triclinic GaPSe2S2 in P1, at 300 K; r²SCAN+rVV10; lattice thermal conductivity: 5.5 W/(m K); isotopically pure lattice thermal conductivity: 5.6 W/(m K); lattice thermal conductivity in 100 nm grains: 3.3 W/(m K); lattice thermal diffusivity: 3.6 mm²/s; isochoric heat capacity: 1.53 MJ/(m³ K); heat capacity weighted anharmonic linewidth percent of frequency: 0.98
monoclinic Ni3PtO8B2 in C2/m, at 600 K; r²SCAN+U; lattice thermal conductivity (a): 5.8 W/(m K); lattice thermal conductivity (b): 15 W/(m K); lattice thermal conductivity (c): 9.8 W/(m K)
monoclinic MgI2O6 in P2_1, at 600 K; r²SCAN; lattice thermal conductivity: 1.4 W/(m K); isotopically pure lattice thermal conductivity: 1.4 W/(m K); lattice thermal conductivity in 100 nm grains: 1.3 W/(m K); lattice thermal diffusivity: 0.56 mm²/s; isochoric heat capacity: 2.55 MJ/(m³ K); heat capacity weighted anharmonic linewidth percent of frequency: 5.5
GaCrGeO6 in P42nm, at 300 K; r²SCAN+U; lattice thermal conductivity: 11 W/(m K); isotopically pure lattice thermal conductivity: 11 W/(m K); lattice thermal conductivity in 100 nm grains: 7.6 W/(m K); lattice thermal diffusivity: 3.5 mm²/s; isochoric heat capacity: 3.14 MJ/(m³ K); heat capacity weighted anharmonic linewidth percent of frequency: 2.1
rhombohedral BiGd6O12 in R-3, at 300 K; r²SCAN (remark: metallic, and in good metals electrons carry most of the heat; the lattice part leaves out scattering by electrons, so may be too high); lattice thermal conductivity: 5.6 W/(m K); isotopically pure lattice thermal conductivity: 5.6 W/(m K); lattice thermal conductivity in 100 nm grains: 3.6 W/(m K); lattice thermal diffusivity: 2.3 mm²/s; isochoric heat capacity: 2.39 MJ/(m³ K); heat capacity weighted anharmonic linewidth percent of frequency: 2.0
orthorhombic K3SbS4 in Cmc2_1, at 300 K; r²SCAN+rVV10; lattice thermal conductivity: 0.43 W/(m K); isotopically pure lattice thermal conductivity: 0.43 W/(m K); lattice thermal conductivity in 100 nm grains: 0.42 W/(m K); lattice thermal diffusivity: 0.32 mm²/s; isochoric heat capacity: 1.36 MJ/(m³ K); heat capacity weighted anharmonic linewidth percent of frequency: 7.0
trigonal GaGeSb in P-3m1, at 600 K; r²SCAN+rVV10 (remark: metallic, and in good metals electrons carry most of the heat; the lattice part leaves out scattering by electrons, so may be too high); lattice thermal conductivity (a): 11 W/(m K); lattice thermal conductivity (b): 11 W/(m K); lattice thermal conductivity (c): 9.5 W/(m K)
hexagonal SnCuDy3Se7 in P6_3, at 600 K; r²SCAN; lattice thermal conductivity: 0.42 W/(m K); isotopically pure lattice thermal conductivity: 0.42 W/(m K); lattice thermal conductivity in 100 nm grains: 0.40 W/(m K); lattice thermal diffusivity: 0.25 mm²/s; isochoric heat capacity: 1.69 MJ/(m³ K); heat capacity weighted anharmonic linewidth percent of frequency: 6.4
tetragonal Bi2Ca2RbCs in P4mm, at 300 K; r²SCAN+rVV10; lattice thermal conductivity: 1.4 W/(m K); isotopically pure lattice thermal conductivity: 1.4 W/(m K); lattice thermal conductivity in 100 nm grains: 1.1 W/(m K); lattice thermal diffusivity: 1.5 mm²/s; isochoric heat capacity: 0.94 MJ/(m³ K); heat capacity weighted anharmonic linewidth percent of frequency: 1.9
Ca6GeO8 in Fm-3m, at 600 K; r²SCAN; lattice thermal conductivity: 4.4 W/(m K); isotopically pure lattice thermal conductivity: 4.4 W/(m K); lattice thermal conductivity in 100 nm grains: 3.3 W/(m K); lattice thermal diffusivity: 1.5 mm²/s; isochoric heat capacity: 2.83 MJ/(m³ K); heat capacity weighted anharmonic linewidth percent of frequency: 4.6
rhombohedral SnInCo3S2 in R-3m, at 300 K; r²SCAN; lattice thermal conductivity: 5.0 W/(m K); isotopically pure lattice thermal conductivity: 5.1 W/(m K); lattice thermal conductivity in 100 nm grains: 4.0 W/(m K); lattice thermal diffusivity: 2.1 mm²/s; isochoric heat capacity: 2.41 MJ/(m³ K); heat capacity weighted anharmonic linewidth percent of frequency: 1.3
orthorhombic ScCuSrTe2Se in Cmcm, at 300 K; r²SCAN+rVV10; lattice thermal conductivity (a): 3.2 W/(m K); lattice thermal conductivity (b): 1.6 W/(m K); lattice thermal conductivity (c): 2.1 W/(m K)
ScNaGe2O6 pyroxene, at 600 K; r²SCAN; lattice thermal conductivity: 1.8 W/(m K); isotopically pure lattice thermal conductivity: 1.8 W/(m K); lattice thermal conductivity in 100 nm grains: 1.7 W/(m K); lattice thermal diffusivity: 0.60 mm²/s; isochoric heat capacity: 3.04 MJ/(m³ K); heat capacity weighted anharmonic linewidth percent of frequency: 8.0
hexagonal UPr3O6Cl3 in P6_3/m, at 600 K; r²SCAN; lattice thermal conductivity (a): 0.82 W/(m K); lattice thermal conductivity (b): 0.82 W/(m K); lattice thermal conductivity (c): 1.7 W/(m K)
Sc6MoO12 in R-3, at 300 K; r²SCAN; lattice thermal conductivity (a): 4.4 W/(m K); lattice thermal conductivity (b): 4.4 W/(m K); lattice thermal conductivity (c): 6.3 W/(m K)
BiSnSbO6 in P-31c, at 600 K; r²SCAN; lattice thermal conductivity (a): 3.3 W/(m K); lattice thermal conductivity (b): 3.3 W/(m K); lattice thermal conductivity (c): 2.7 W/(m K)
BiRuO4 in C2/c, at 300 K; r²SCAN; lattice thermal conductivity: 5.2 W/(m K); isotopically pure lattice thermal conductivity: 5.2 W/(m K); lattice thermal conductivity in 100 nm grains: 3.8 W/(m K); lattice thermal diffusivity: 2.0 mm²/s; isochoric heat capacity: 2.62 MJ/(m³ K); heat capacity weighted anharmonic linewidth percent of frequency: 2.1
monoclinic BiYRb2Se4 in P2/m, at 600 K; r²SCAN+rVV10; lattice thermal conductivity: 1.0 W/(m K); isotopically pure lattice thermal conductivity: 1.0 W/(m K); lattice thermal conductivity in 100 nm grains: 0.87 W/(m K); lattice thermal diffusivity: 0.77 mm²/s; isochoric heat capacity: 1.33 MJ/(m³ K); heat capacity weighted anharmonic linewidth percent of frequency: 5.3
MnNbO4 in C2/m, at 300 K; r²SCAN+U; lattice thermal conductivity (a): 8.7 W/(m K); lattice thermal conductivity (b): 9.9 W/(m K); lattice thermal conductivity (c): 4.7 W/(m K)
orthorhombic Mg2Ba2B2TeO10 in Cmce, at 300 K; r²SCAN; lattice thermal conductivity (a): 4.0 W/(m K); lattice thermal conductivity (b): 3.1 W/(m K); lattice thermal conductivity (c): 2.5 W/(m K)
tetragonal AlSb in P4_2/mnm, at 600 K; r²SCAN+rVV10; lattice thermal conductivity (a): 6.2 W/(m K); lattice thermal conductivity (b): 6.2 W/(m K); lattice thermal conductivity (c): 9.3 W/(m K)
orthorhombic HfLa2O5 in Pnma, at 300 K; r²SCAN; lattice thermal conductivity (a): 1.3 W/(m K); lattice thermal conductivity (b): 2.4 W/(m K); lattice thermal conductivity (c): 1.6 W/(m K)
orthorhombic CrBa2S3 in Pnma, at 300 K; r²SCAN+rVV10; lattice thermal conductivity (a): 1.6 W/(m K); lattice thermal conductivity (b): 2.6 W/(m K); lattice thermal conductivity (c): 1.3 W/(m K)
hexagonal SnCuGd3S7 in P6_3, at 300 K; r²SCAN; lattice thermal conductivity (a): 1.0 W/(m K); lattice thermal conductivity (b): 1.0 W/(m K); lattice thermal conductivity (c): 1.4 W/(m K)